## Na$_{2}$PbI$_{4}$ (sodium lead iodide) (Cmmm), (001) in-plane biaxial strain of +2.4%
TASK results
computed minimum vertical band gap: 4.457 eV

## K$_{6}$Fe$_{2}$O$_{5}$ (potassium iron oxide) (Cm), -0.8% strain applied along the [001] axis
DFT-HSE06 results
computed minimum vertical band gap: 2.880 eV
stress along the uniaxial loading direction (positive for tension): -0.245 GPa

## Rb4AuI3 (Cmmm)
CAM-B3LYP results
computed minimum vertical band gap: 6.504 eV

## Cu$_{3}$AgAl$_{4}$O$_{8}$ (copper silver aluminum oxide) (R$\bar{3}$m)
BLYP+D3(BJ) results
computed minimum vertical band gap: 1.777 eV

## GaO (gallium oxide) (Immm), (010) face, 9.9-Å-thick slab
DFT-HSE06 results
computed minimum vertical band gap: 3.155 eV

## Cs$_{2}$Te$_{3}$ (cesium telluride) (Cmc2$_{1}$), +2% strain applied along the [100] axis
SCAN results
computed minimum vertical band gap: 0.822 eV

## AgRhS$_{2}$ (silver rhodium sulfide) (R$\bar{3}$m)
DFT-PBEsol results
computed minimum vertical band gap: 0.903 eV

## Ag2 Ge1 S3 Te1 Zn1 (Cm), at the lattice parameters of Ag$_{2}$ZnSnS$_{3}$Te
MN15 results
computed minimum vertical band gap: 2.575 eV

## Br2 I4 Na2 Th1 (C2/m)
DD-r²SCANH+SOC results
computed minimum vertical band gap: 5.498 eV

## Cd$_{2}$Hg$_{2}$ZnSe$_{5}$ (cadmium mercury zinc selenide) (Cm), at the lattice parameters of Cd$_{2}$Hg$_{2}$ZnS$_{5}$
DFT-HSE06 results
computed minimum vertical band gap: 1.137 eV

## In4AlSb5 (R3m)
HISS results
computed minimum vertical band gap: 1.008 eV
hole conductivity effective mass (directional harmonic mean): 0.117 m0

## K2 S3 Se1 Sn1 Th1 (Pm)
DFT-r2SCAN results
computed minimum vertical band gap: 1.862 eV

## C$_{5}$H$_{6}$N$_{2}$O$_{5}$ (P$\bar{1}$), pressure: 3 GPa
DFT (LDA) results
computed minimum vertical band gap: 2.378 eV

## Ag$_{2}$ZrCl$_{6}$ (silver zirconium chloride) (R$\bar{3}$), (0001) face, 5.8-Å-thick slab
TASK results
computed minimum vertical band gap: 3.250 eV

## Pb3MgS2Se2 (R3m)
DFT (LDA) results
computed minimum vertical band gap: 0.358 eV

## Br2 Hf1 Se2 (C2/m)
evGW@r²SCAN results
remark: doubtful: the step to a band edge, which was taken from another method's bands, may not hold here
computed minimum vertical band gap: 3.182 eV

## La$_{2}$Mo$_{4}$O$_{15}$ (lanthanum molybdenum oxide) (P2$_{1}$/c)
r²SCAN+rVV10 results
computed minimum vertical band gap: 3.664 eV

## Pb3 S1 Se2 (P2$_{1}$/m), (010) face, 6.4-Å-thick slab
DFT-HSE06 results
computed minimum vertical band gap: 1.494 eV

## NaSrScF$_{6}$ (sodium strontium scandium fluoride) (P312)
DFT-HSE06 results
remark: doubtful: two programs disagree under PBEsol
computed minimum vertical band gap: 9.331 eV

## zinc-blende CdS (F-43m), +3% uniaxial strain along [110], other dimensions held
DFT (LDA) results
computed minimum vertical band gap: 0.836 eV
experimental value: unstrained CdS (sphalerite, F-43m): band gap 2.42 eV (298 K)

## Au2 Rb2 Se1 Te1 (Amm2), (010) face, 14.0-Å-thick slab
HSEsol results
remark: doubtful: the cells may differ in a second way, such as a distortion that only some of them made, so their differences needn't come from the stated change
computed minimum vertical band gap: 2.506 eV

## TiSiO4 (I-4), -1.5% biaxial strain in the (001) plane
HSE12s results
remark: doubtful: the result may owe much to the strain of another method's geometry
computed minimum vertical band gap: 6.533 eV

## Al1 B1 N2 (R3m), pressure: 5 GPa
DD-RSH-CAM results
computed minimum vertical band gap: 6.120 eV

## I4 K1 Sb1 (C2/m), (100) in-plane biaxial strain of -0.75%
GW (G0W0@HSE06) results
computed minimum vertical band gap: 3.014 eV

## AgI3 (R-3m), at 1.5 GPa
DFT-r2SCAN results
remark: doubtful: the gap is so narrow that the bands may be crossed or inverted
computed minimum vertical band gap: 0.107 eV

## Al1 P1 Se3 (R3), 2D form, 4-layer-thick film
vdW-DF3-opt2 results
remark: doubtful: the gap is so narrow that the bands may be crossed or inverted
computed minimum vertical band gap: 0.534 eV

## N8 Si5 Sn1 (Pm), sheared by +4.5% between the [010] and [001] axes
GW (G0W0@r²SCAN) results
computed minimum vertical band gap: 5.257 eV
median energy of optical transitions: 11.59 eV

## Ge1 Mg1 Se3 Zn1 (P3m1), pressure: 1 GPa
DFT-HSE06 results
computed minimum vertical band gap: 1.566 eV

## Ag1 Ga1 P2 Se6 (P$\bar{3}$1c), +1% (0001) biaxial strain, out-of-plane dimension fixed
HSE06+D3 results
computed minimum vertical band gap: 1.528 eV
experimental value: unstrained Ag1 Ga1 P2 Se6 (α, orthorhombic, Pbca): band gap 2.6 eV

## In$_{7}$Te$_{10}$ (indium telluride) (R32), pressure: 4.5 GPa
evGW0@PBEsol results
computed minimum vertical band gap: 1.615 eV

## Li2 S1 Se3 V2 (P3m1)
DFT-HSE06 results
computed minimum vertical band gap: 0.591 eV

## CdZnS$_{2}$ (cadmium zinc sulfide) (R3m)
DD-r²SCANH results
computed minimum vertical band gap: 2.918 eV